Q: What does r²SCAN+U+rVV10 give for Cu2MoO7Se [P2_1/c, no. 14]?
A: The EFG Vzz (Mo) is -3.51 ×10²¹ V/m², the Mo quadrupolar asymmetry parameter ηQ is 0.75, the modulus of the molybdenum nuclear quadrupole coupling e²Qq/h is 1.87 MHz, the highest NQR transition frequency for Mo is 0.514 MHz, the EFG Vzz (Se) is -34.4 ×10²¹ V/m² and the Se quadrupolar asymmetry parameter ηQ is 0.02.

Q: What does r²SCAN+rVV10 give for CH6Br3CaN3 [Pnma, no. 62]?
A: The EFG Vzz (Ca) is 0.99 ×10²¹ V/m², the Ca quadrupolar asymmetry parameter ηQ is 0.83, the modulus of the calcium nuclear quadrupole coupling e²Qq/h is 0.979 MHz, the highest NQR transition frequency for Ca is 0.194 MHz, the EFG Vzz (C) is 2.75 ×10²¹ V/m² and the C quadrupolar asymmetry parameter ηQ is 0.02.

Task: estimate the r²SCAN+U result for VYSbO6 [Cc, no. 9].
Answer: EFG Vzz (Y) -2.72 ×10²¹ V/m², Y quadrupolar asymmetry parameter ηQ 0.80, EFG Vzz (V) 7.25 ×10²¹ V/m², V quadrupolar asymmetry parameter ηQ 0.13, modulus of the vanadium nuclear quadrupole coupling e²Qq/h 9.12 MHz and highest NQR transition frequency for V 1.95 MHz

Task: estimate the r2SCAN result for CaMg8Rh4 intermetallic [I4/mmm, no. 139].
Answer: EFG Vzz (Ca) 0.91 ×10²¹ V/m², Ca quadrupolar asymmetry parameter ηQ 0.00, modulus of the calcium nuclear quadrupole coupling e²Qq/h 0.894 MHz, highest NQR transition frequency for Ca 0.192 MHz, EFG Vzz (Rh) -15.6 ×10²¹ V/m² and Rh quadrupolar asymmetry parameter ηQ 0.05

Q: What does r2SCAN give for scandium cobalt boride (ScCo2B4) [Immm, no. 71]?
A: The EFG Vzz (Sc) is 0.54 ×10²¹ V/m², the Sc quadrupolar asymmetry parameter ηQ is 0.43, the modulus of the scandium nuclear quadrupole coupling e²Qq/h is 2.88 MHz, the highest NQR transition frequency for Sc is 0.606 MHz, the EFG Vzz (Co) is -4.77 ×10²¹ V/m² and the Co quadrupolar asymmetry parameter ηQ is 0.06.

Task: estimate the r2SCAN result for palladium copper phosphide (Pd2Cu2P) [Ccc2, no. 37].
Answer: EFG Vzz (Cu) 2.86 ×10²¹ V/m², Cu quadrupolar asymmetry parameter ηQ 0.71, modulus of the copper nuclear quadrupole coupling e²Qq/h 15.2 MHz, highest NQR transition frequency for Cu 8.24 MHz, EFG Vzz (P) -0.90 ×10²¹ V/m² and P quadrupolar asymmetry parameter ηQ 0.44

Task: estimate the r2SCAN result for scandium zirconium aluminum carbide (ScZr2AlC) [P4/mmm, no. 123].
Answer: EFG Vzz (C) 0.55 ×10²¹ V/m² and C quadrupolar asymmetry parameter ηQ 0.00

Task: estimate the r2SCAN result for lithium ytterbium chloride (LiYb2Cl5) [C2/c, no. 15].
Answer: EFG Vzz (Li) -0.051 ×10²¹ V/m², Li quadrupolar asymmetry parameter ηQ 0.75, modulus of the lithium nuclear quadrupole coupling e²Qq/h 0.049 MHz, highest NQR transition frequency for Li 0.027 MHz, EFG Vzz (Yb) -7.99 ×10²¹ V/m² and Yb quadrupolar asymmetry parameter ηQ 0.93

Task: estimate the r2SCAN result for thallium manganese hafnium sulfide (Tl2MnHf2S6) [C2/m, no. 12].
Answer: EFG Vzz (Tl) -9.97 ×10²¹ V/m², Tl quadrupolar asymmetry parameter ηQ 0.17, EFG Vzz (Mn) -1.12 ×10²¹ V/m², Mn quadrupolar asymmetry parameter ηQ 0.58, modulus of the manganese nuclear quadrupole coupling e²Qq/h 8.90 MHz and highest NQR transition frequency for Mn 2.52 MHz

Q: What does r2SCAN give for Ti5Co intermetallic [P6_3/mmc, no. 194]?
A: The EFG Vzz (Co) is 1.98 ×10²¹ V/m², the Co quadrupolar asymmetry parameter ηQ is 0.00, the modulus of the cobalt nuclear quadrupole coupling e²Qq/h is 20.1 MHz and the highest NQR transition frequency for Co is 4.31 MHz.

Q: What does r²SCAN+rVV10 give for bismuth magnesium sulfide (Bi2MgS4) [Fd-3m, no. 227]?
A: The EFG Vzz (Bi) is -2.28 ×10²¹ V/m², the Bi quadrupolar asymmetry parameter ηQ is 0.00, the modulus of the bismuth nuclear quadrupole coupling e²Qq/h is 23.3 MHz, the highest NQR transition frequency for Bi is 3.88 MHz, the EFG Vzz (Mg) is 0.00 ×10²¹ V/m² and the EFG Vzz (S) is 2.12 ×10²¹ V/m².

Q: What does r2SCAN give for MgCo2Ga [P4/mmm]?
A: The EFG Vzz (Mg) is 0.45 ×10²¹ V/m², the Mg quadrupolar asymmetry parameter ηQ is 0.43, the modulus of the magnesium nuclear quadrupole coupling e²Qq/h is 2.18 MHz, the highest NQR transition frequency for Mg is 0.632 MHz, the EFG Vzz (Co) is -1.53 ×10²¹ V/m² and the Co quadrupolar asymmetry parameter ηQ is 0.86.